Compound & Space group & System & Theory & Remark & Result \\
\hline
ammonium lithium monofluorophosphate (NH$_{4}$LiPO$_{3}$F) & #14 & hole carriers & r²SCAN+SOC & The holes are so heavy that they may hop rather than move in bands, which the calculation assumes & S (300 K, doping 1e+18 cm⁻³) 821 μV/K; S (300 K, doping 1e+19 cm⁻³) 622 μV/K; S (300 K, doping 1e+20 cm⁻³) 424 μV/K; S (300 K, doping 1e+21 cm⁻³) 227 μV/K \\
skutterudite IrP3 & Im-3 & holes & r²SCAN+SOC & The undoped crystal's own electrons and holes change the coefficient by 10 μV/K or more up to 10¹⁸ per cm³ at 600 K and up to 10¹⁹ at 900 K, and the second set's often at heavier doping and lower temperature too. Those values hang on the gap, and on giving electrons and holes the same relaxation time. r2SCAN usually makes a gap too narrow. HSE06 gives these bands a gap of 0.78 eV & S (300 K, doping 1e+18 cm⁻³) 261 μV/K; S (300 K, doping 1e+19 cm⁻³) 99 μV/K; S (300 K, doping 1e+20 cm⁻³) 27 μV/K \\
KMo3Se3 & P63/m & electrons & r²SCAN+SOC & The undoped crystal's own electrons and holes change the coefficient by 10 μV/K or more up to 10²⁰ per cm³ at 300 K, up to 10²⁰ at 600 K and up to 10²¹ at 900 K, and the second set's often at heavier doping and lower temperature too. Those values hang on the overlap, and on giving electrons and holes the same relaxation time. r2SCAN can close a real gap. HSE06 gives these bands no gap & S (300 K, doping 1e+18 cm⁻³) -2 μV/K; S (300 K, doping 1e+19 cm⁻³) -7 μV/K; S (300 K, doping 1e+21 cm⁻³) -18 μV/K \\
CaTi5O11 & Pnma & holes & r²SCAN+SOC & The holes are so heavy that they may hop rather than move in bands, which the calculation assumes & S (300 K, doping 1e+18 cm⁻³) 744 μV/K; S (300 K, doping 1e+19 cm⁻³) 545 μV/K; S (300 K, doping 1e+20 cm⁻³) 346 μV/K; S (300 K, doping 1e+21 cm⁻³) 143 μV/K \\
platinic sulfate (Pt(SO$_{4}$)$_{2}$) & #12 & negative charge carriers (e⁻) & HSE06+SOC & - & S (300 K, doping 1e+18 cm⁻³) -636 μV/K; S (300 K, doping 1e+19 cm⁻³) -439 μV/K; S (300 K, doping 1e+20 cm⁻³) -248 μV/K; S (300 K, doping 1e+21 cm⁻³) -97 μV/K \\
PuBr3-type neodymium tribromide & - & negative charge carriers (e⁻) & DFT-HSE06 & - & S (300 K, doping 1e+18 cm⁻³) -500 μV/K; S (300 K, doping 1e+19 cm⁻³) -304 μV/K; S (300 K, doping 1e+20 cm⁻³) -126 μV/K; S (300 K, doping 1e+21 cm⁻³) -35 μV/K \\
BiGaZrO5 & C2/c & electrons & r²SCAN+SOC & - & S (300 K, doping 1e+18 cm⁻³) -606 μV/K; S (300 K, doping 1e+19 cm⁻³) -409 μV/K; S (300 K, doping 1e+20 cm⁻³) -220 μV/K; S (300 K, doping 1e+21 cm⁻³) -74 μV/K \\
Cu$_{2}$BeSiS$_{4}$ & #121 & negative charge carriers (e⁻) & r²SCAN+SOC & - & S (300 K, doping 1e+18 cm⁻³) -511 μV/K; S (300 K, doping 1e+19 cm⁻³) -318 μV/K; S (300 K, doping 1e+20 cm⁻³) -154 μV/K; S (300 K, doping 1e+21 cm⁻³) -83 μV/K \\
AlSiO$_{3}$ & #162 & negative charge carriers (e⁻) & HSE06+SOC & - & S (300 K, doping 1e+18 cm⁻³) -752 μV/K; S (300 K, doping 1e+19 cm⁻³) -554 μV/K; S (300 K, doping 1e+20 cm⁻³) -358 μV/K; S (300 K, doping 1e+21 cm⁻³) -179 μV/K \\
Ba2CaTeO6 & Fm-3m & electrons & r²SCAN+SOC & - & S (300 K, doping 1e+18 cm⁻³) -400 μV/K; S (300 K, doping 1e+19 cm⁻³) -210 μV/K; S (300 K, doping 1e+20 cm⁻³) -68 μV/K \\
Mg3MoO6 & R3 & holes & r²SCAN+SOC & - & S (300 K, doping 1e+18 cm⁻³) 701 μV/K; S (300 K, doping 1e+19 cm⁻³) 504 μV/K; S (300 K, doping 1e+20 cm⁻³) 314 μV/K; S (300 K, doping 1e+21 cm⁻³) 161 μV/K \\
SrZnSn & #194 & negative charge carriers (e⁻) & r²SCAN+SOC & The undoped crystal's own electrons and holes change the coefficient by 10 μV/K or more up to 10²¹ per cm³ at 300 K, up to 10²¹ at 600 K and up to 10²¹ at 900 K, and the second set's often at heavier doping and lower temperature too. Those values hang on the overlap, and on giving electrons and holes the same relaxation time. r2SCAN can close a real gap. HSE06 gives these bands no gap & S (300 K, doping 1e+18 cm⁻³) -21 μV/K; S (300 K, doping 1e+19 cm⁻³) -22 μV/K; S (300 K, doping 1e+20 cm⁻³) -31 μV/K; S (300 K, doping 1e+21 cm⁻³) -53 μV/K \\